Calculated properties

| compound | symmetry | theory | result |
|---|---|---|---|
| RhMnO₃ | C2, no. 5 | r²SCAN+U | volume of the conventional unit cell (Z = 8) 418.8 Å³ |
| PTe | I4/mmm, no. 139 | PBEsol | unit cell volume 196.2 Å³; number of formula units Z 4 |
| Ga₅PAs₃Sb | R3m, no. 160 | r²SCAN | volume of the unit cell (hexagonal axes) 702.1 Å³; number of formula units Z 3 |
| W₂CSi | P6̄m2, no. 187 | r²SCAN | volume of the unit cell (Z = 1) 50.20 Å³ |
| Hg₂Cd₅STe₆ | Cm, no. 8 | r²SCAN | unit cell volume 945.4 Å³; number of atoms in the cell 28 |
| Ge₂Sc₄Se₃Te₅ | R3m, no. 160 | rev-vdW-DF2 | volume of the unit cell (hexagonal axes) 1182 Å³; number of formula units Z 3 |
| Ag₂LaO₄ | I4₁/a, no. 88 | SG4 | unit cell volume (28 atoms) 377.1 Å³ |
| Eu₃K₅Cl₁₂ | P6̄2m, no. 189 | r²SCAN+rVV10 | volume of the unit cell 594.2 Å³; number of atoms in the cell 20; volume per atom 29.71 Å³ |
| Zn2SiO4 | R-3 | vdW-DF3-opt2 | unit cell volume (hexagonal axes, Z = 18) 1586 Å³ |
| RuSi₂ | P4/mmm, no. 123 | PBEsol | cell volume 42.46 Å³; number of formula units Z 1; volume per atom 14.15 Å³ |
| AgGaBa₂O₄ | P4/mmm, no. 123 | HSE06 | volume of the conventional unit cell (8 atoms) 131.8 Å³ |
| TiCu | P-6m2 | LDA | volume of the unit cell 26.37 Å³; number of formula units Z 1 |
| W2VSe4Te2 | P3m1 | r²SCAN+rVV10 | unit-cell volume (Z = 1) 205.7 Å³ |
| Zr₇Hf | Immm, no. 71 | PBEsol | conventional cell volume 354.7 Å³; number of atoms in the cell 16; volume per atom 22.17 Å³ |
| elpasolite-type InAgCs₂F₆ | - | r²SCAN+D3(BJ)+SOC | unit cell volume 733.1 Å³; number of formula units Z 4 |
| Y₂TlO₂ | I4/mmm, no. 139 | r²SCAN | unit-cell volume (10 atoms) 206.3 Å³ |